Calculated properties

[r2SCAN meta-GGA] Al3CuNi3Si5 in R3m, No. 160: volume = 14 Å^3/atom
[r2SCAN meta-GGA] AuPt2Zr2 in P4/mbm, No. 127: shear modulus = 54.9 GPa, Young's modulus of elasticity = 149 GPa, Poisson's ratio ν = 0.36, ρ_calc = 13.6 g/cm³, bulk modulus (K) = 171 GPa, universal anisotropic index = 0.23
[r2SCAN+rVV10] C8H11NO7 in P-1, No. 2, (10-1) slab, H2O termination above H2C2O, from the bulk band edges: surface electron affinity χ = 3.5 eV
[HSE06 hybrid DFT] Rh2Mn3Se8 in C2/m, No. 12: calculated Eg^dir = 0.63 eV
[r2SCAN meta-GGA] Mo6SbS8 in R-3, No. 148: size of the Sb NMR quadrupolar coupling CQ = 10.2 MHz, highest nuclear quadrupole resonance frequency of antimony = 3.06 MHz
[r2SCAN meta-GGA] SnZnAsP in I212121, No. 24, at T = 300 K: median MFP of heat-carrying phonons = 700 nm, κ-weighted median phonon speed = 2.6 km/s, median relaxation time of heat-carrying phonons = 250 ps
[r2SCAN meta-GGA] Ta2W3MoN6 in Cm, neutral W-on-Ta antisite (site 2 of 2), 36-atom cell, from the pure elements: defect formation energy = 2.2 eV
[r2SCAN meta-GGA] CuZr in P21/m, No. 11: N(EF) = 0.84 per eV per atom
[r2SCAN+D3(BJ)] WNb2Te6 in C2/m, No. 12 (remark: doubtful): density of states within about 0.2 eV of the Fermi energy = 0.296 states/eV per atom
[r2SCAN meta-GGA] Sn4Rh6B in P63/mmc, No. 194: unscreened Drude plasma frequency ħω_p = 2.55 eV, smallest principal value of unscreened ħω_p = 2.00 eV, energy of the lowest-lying plasmon = 15.83 eV, onset of interband transitions = 0.32 eV, absorptance averaged over the solar spectrum in the opaque limit = 43 %, T_lum (film thickness 10 nm) = 20 %
[r2SCAN meta-GGA] LaMg3Pt in P21/m: EFG Vzz (La) = 7.26 ×10²¹ V/m², size of the La NMR quadrupolar coupling CQ = 36.2 MHz, highest nuclear quadrupole resonance frequency of lanthanum = 7.73 MHz
[r2SCAN meta-GGA] PrCeSbO2 in I4mm, No. 107: total magnetic moment without the Pr 4f contribution = 0.00 μB per formula unit
[r2SCAN with HSE06 band edges] MgSrSi in Pnma, No. 62, interstitial Sr (Sr(i)) (remark: further charges may be stable): (+2/+1) defect level above the top of the valence band = 0.32 eV, (+2/+1) defect level below the bottom of the conduction band = 0.03 eV, (+1/0) defect level above the top of the valence band = 0.35 eV, (+1/0) defect level below the bottom of the conduction band = 0.01 eV
[r2SCAN+rVV10] SmTlSe2 in R-3m, No. 166: effective hole mass parallel to the ab plane = 0.40 m0, mh* along c = 0.18 m0
[r2SCAN meta-GGA] CsRbAgF4 in Cmcm: mean Bader atomic volume of cesium = 34.0 Å^3, mean Bader atomic volume of rubidium = 26.8 Å^3, mean Bader atomic volume of silver = 14.3 Å^3, mean Bader atomic volume of fluorine = 15.6 Å^3
[r2SCAN+rVV10 shifted to the HSE06 gap] NbCoTe2 in P3m1, No. 156: calculated absorption onset relative to the band gap = 0.41 eV, photon energy at which the direct absorption coefficient reaches 10 μm⁻¹ = 1.28 eV, direct optical absorption coefficient α at λ = 589 nm = 21 per μm, photovoltaic efficiency limit of a 0.5 μm film from direct optical transitions = 18.9 %
[r2SCAN+U] V4Sc10O25 in I-4, No. 82: magnetic moment per atom = 0.0 μB per atom
[r2SCAN meta-GGA] Al17Zn12 in I-43m, No. 217: EFG Vzz (Zn) = 0.83 ×10²¹ V/m², EFG asymmetry parameter η at the Zn site = 0.38, size of the Zn NMR quadrupolar coupling CQ = 2.46 MHz, highest nuclear quadrupole resonance frequency of zinc = 0.719 MHz
[HSE06 hybrid DFT] C28H26N4O6 in P-1, No. 2: calculated bandgap = 3.3 eV
[r2SCAN meta-GGA] CoRhS4 in P21/c: stiffness matrix element C46 = -0.2 GPa
[r2SCAN meta-GGA] Zr2CuO5 in I4/m, No. 87: heat of formation = -2.8 eV per atom
[PET-OMat-S (machine-learned potential)] TaW2Co in Fm-3m (remark: not the ground state; without LO-TO splitting): top zone-centre optical mode = 199 cm⁻¹
[r2SCAN meta-GGA] AuNb4Ta5 in P4/mmm, No. 123: reflectance at 450 nm = 48 %, reflectance at 550 nm = 52 %, reflectance at 633 nm = 58 %, reflectance at 650 nm = 62 %
[r2SCAN meta-GGA] polar orthorhombic HfO2, interstitial Mn diffusion, 3+ charge state, unpaired electrons: 4 (remark: r2SCAN's barrier changed by +0.44 eV from the smaller supercell to the larger, so it may not be converged in the cell's size; this method missed its lab check): migration barrier along [0 0 1] = 2.31 eV